Computed values

Calculations on MgAg4Ga (space group P4/mmm) with r2SCAN yield an elastic modulus c11 of 112 GPa, an elastic modulus c12 of 58.7 GPa, an elastic modulus c13 of 84.2 GPa, an elastic modulus c33 of 86.8 GPa, an elastic modulus c44 of 38.7 GPa and an elastic modulus c66 of 29.9 GPa. With r2SCAN, we obtain for V2MoCr8 (space group C2/m, monoclinic) an elastic modulus c44 of 83.1 GPa, an elastic modulus c55 of 77.7 GPa, an elastic modulus c66 of 84.9 GPa, an elastic modulus c15 of -19.6 GPa, an elastic modulus c25 of -0.5 GPa and an elastic modulus c35 of 15.5 GPa. Calculations on As2Se3 (space group P-1, triclinic) with r2SCAN+rVV10 yield an elastic modulus c24 of 0.0 GPa, an elastic modulus c25 of 1.2 GPa, an elastic modulus c26 of 0.7 GPa, an elastic modulus c34 of -1.9 GPa, an elastic modulus c35 of 0.1 GPa and an elastic modulus c36 of 1.0 GPa. Calculations on SrBi5O9 (space group P1, triclinic) with r2SCAN+rVV10 yield an elastic modulus c11 of 79.2 GPa, an elastic modulus c12 of 54.1 GPa, an elastic modulus c13 of 42.8 GPa, an elastic modulus c22 of 116 GPa, an elastic modulus c23 of 21.5 GPa and an elastic modulus c33 of 85.7 GPa. Calculations on LaRuGeSi (space group P21/m, monoclinic) with r2SCAN yield an elastic modulus c44 of 58.1 GPa, an elastic modulus c55 of 56.5 GPa, an elastic modulus c66 of 73.2 GPa, an elastic modulus c15 of -12.9 GPa, an elastic modulus c25 of 17.5 GPa and an elastic modulus c35 of -21.0 GPa. Calculations on Sc6RhIr5 (space group Cmmm) with r2SCAN yield an elastic modulus c11 of 281 GPa, an elastic modulus c12 of 112 GPa, an elastic modulus c13 of 135 GPa, an elastic modulus c22 of 280 GPa, an elastic modulus c23 of 136 GPa and an elastic modulus c33 of 253 GPa. Calculations on Sr3Co2RhO9 (space group C2, monoclinic) with r2SCAN+U yield an elastic modulus c44 of 48.6 GPa, an elastic modulus c55 of 46.9 GPa, an elastic modulus c66 of 50.2 GPa, an elastic modulus c15 of 26.7 GPa, an elastic modulus c25 of -14.6 GPa and an elastic modulus c35 of 14.0 GPa. With r2SCAN, we obtain for Sr2HgF6 (space group Immm, orthorhombic) an elastic modulus c44 of 22.9 GPa, an elastic modulus c55 of 37.4 GPa and an elastic modulus c66 of 13.2 GPa. Calculations on Li2B2O4(OH)4 (space group P21/c, monoclinic) with r2SCAN+rVV10 yield an elastic modulus c44 of 39.0 GPa, an elastic modulus c55 of 10.5 GPa, an elastic modulus c66 of 17.2 GPa, an elastic modulus c15 of -3.9 GPa, an elastic modulus c25 of -2.1 GPa and an elastic modulus c35 of -13.9 GPa. With r2SCAN, we obtain for CsCN5 (space group P21/c, monoclinic) an elastic modulus c44 of 6.2 GPa, an elastic modulus c55 of 7.2 GPa, an elastic modulus c66 of 13.7 GPa, an elastic modulus c15 of 3.1 GPa, an elastic modulus c25 of 2.4 GPa and an elastic modulus c35 of 3.5 GPa. Calculations on Ca2GaSn2 (space group C2/m, monoclinic) with r2SCAN yield an elastic modulus c44 of 22.9 GPa, an elastic modulus c55 of 24.8 GPa, an elastic modulus c66 of 12.0 GPa, an elastic modulus c15 of -1.0 GPa, an elastic modulus c25 of 3.3 GPa and an elastic modulus c35 of 1.1 GPa. Calculations on Ca4Te2SeS (space group P2/m) with r2SCAN+rVV10 yield an elastic modulus c46 of 8.8 GPa. With r2SCAN, we obtain for Y5GaSe4 (space group I4/m, tetragonal) an elastic modulus c11 of 160 GPa, an elastic modulus c12 of 37.8 GPa, an elastic modulus c13 of 22.2 GPa, an elastic modulus c33 of 193 GPa, an elastic modulus c44 of 33.8 GPa and an elastic modulus c66 of 47.4 GPa. Calculations on YCr2Si2C (space group P4/mmm, tetragonal) with r2SCAN yield an elastic modulus c11 of 338 GPa, an elastic modulus c12 of 116 GPa, an elastic modulus c13 of 68.9 GPa, an elastic modulus c33 of 240 GPa, an elastic modulus c44 of 97.8 GPa and an elastic modulus c66 of 119 GPa. With r2SCAN, we obtain for TiCr2Co9 (space group R3m, rhombohedral) an elastic modulus c11 of 322 GPa, an elastic modulus c12 of 142 GPa, an elastic modulus c13 of 72.2 GPa, an elastic modulus c33 of 322 GPa, an elastic modulus c44 of 90.3 GPa and an elastic modulus c14 of -19.3 GPa. With r2SCAN, we obtain for Zn3ScAlO6 (space group R3m, rhombohedral) an elastic modulus c11 of 262 GPa, an elastic modulus c12 of 136 GPa, an elastic modulus c13 of 121 GPa, an elastic modulus c33 of 299 GPa, an elastic modulus c44 of 48.3 GPa and an elastic modulus c14 of -3.6 GPa.